Computed values

PBEsol run on fergusonite NbYO4, Hf-for-Y substitution (Hf_Y), substituted fraction x = 1/8 (remark: doubtful: two programs disagree under PBEsol) finished: substitution energy = 1.9 eV
HSE06 run on ZnMoO4 (space group P2/c), Fe substituting for Zn, 1 in 4 finished: substitution energy = -0.3 eV
HSE06 run on infinite-layer CuCaO2, N-for-O substitution (N_O), substituted fraction x = 1/16 (remark: doubtful: it includes the strain energy of another functional's geometry) finished: substitution energy = 4.8 eV
PBEsol run on ordered Ga3.5Al0.5N3As (space group P3m1), Si-for-Ga substitution (Si_Ga) (site 4 of 7), substituted fraction x = 1/21 finished: substitution energy = 0.3 eV